First-principles data

Compound; Symmetry; Method; Remark; Result
ZnTe, doped with 10^18 cm⁻³ P, grown at 600 °C with anion share 0; -; our DFT code (r2SCAN); -; "base-10 logarithm of the hole concentration per cm³ 17.87; acceptor transition level relative to the VBM 0.0447 eV; log10 of the solubility limit in cm⁻³ 19.77; thermodynamic supersaturation -0.637 eV"
TiAgIrRu; P3m1; LDA; -; "density of electronic states g(E) within roughly 0.2 eV on either side of the Fermi level 1.293 states/eV per atom; ⟨vF⟩ 2.586 10⁵ m/s"
Fe2SnGe; P-6m2; PET-OMat-S (machine-learned potential); -; compression modulus 98 GPa
UMnSbN; P4/nmm; r2SCAN+rVV10; -; "density 9.30 g/cm^3; energy above the lowest-energy combination of other phases 20 meV/atom; cohesion energy 5.25 eV/atom; density of states at the Fermi level 0.40 per eV per atom"
BaTb2ZnO5; Pnma; HSE06; 4f levels left out; computed Eg (direct) 4.63 eV
(Be, N)-codoped BAs (10^19 and 10^15.37 cm⁻³, respectively) grown at 900 °C with anion share 0.5 under a hydrogen partial pressure of 10^−1 bar and post-annealed at 600 °C; -; VASP (PBEsol with hybrid band edges); in holes, at the solubility limit; base-10 logarithm of the doping limit per cm³ 17.08
Ti₂CeO₆; P-31m; r2SCAN; -; total (electronic + ionic) dielectric constant 62.3
CsCl-type CuLu; -; r2SCAN, for the best-conducting or the mean polarisation; above a zero of ε1 at 2.58 eV that is too damped to count; lowest plasmon energy ħω_p (highest-conductivity or averaged polarization) 11.53 eV
BiRuCe₂O₆; P4/mmm; SevenNet-0 (machine-learned potential); -; frequency of the lowest Γ-point optical mode (negative values denote imaginary frequencies) -284.9 cm⁻¹
Cr₅F₁₂; P-1; r2SCAN; -; "max. atomic moment 3.11 Bohr magnetons; volume magnetization μ0M 0.00 T; min(E_non-FM) − EFM -2.7 meV per magnetic atom"
GaNaGeO₄; I-4; r2SCAN; -; total (electronic + ionic) dielectric constant 6.2
Al₃As₂Sb; I-4m2; PBE+D4; -; "directional harmonic mean hole mass ⟨1/mh*⟩⁻¹ 0.212 m_0; Voigt–Reuss–Hill shear modulus 36.60 GPa; VRH Young's modulus 92.53 GPa; elastic modulus C11 122.1 GPa; elastic modulus C12 26.02 GPa"